Computed values

Task: estimate the r2SCAN with HSE06 band edges result for brannerite CdO6V2.
Answer: p-type doping limit above the VBM 1.62 eV and n-type doping limit (E_CBM − EF) 0.35 eV

Q: What does r2SCAN+U give for F5TlU (P21/c)?
A: The ⟨q_Bader⟩(Tl) is 0.91 e, the ⟨q_Bader⟩(U) is 2.91 e and the ⟨q_Bader⟩(F) is -0.76 e.

Task: estimate the r2SCAN+U result for a (01-1) slab of Na2Ni(SeO4)2·2H2O (P-1) (Na-terminated, with H beneath, from the bulk band edges).
Answer: valence band maximum below the vacuum level 6.43 eV

Q: What does DFT (r2SCAN) give for Ni2PdSi4 (C2/m)?
A: The bulk elastic modulus is 168 GPa.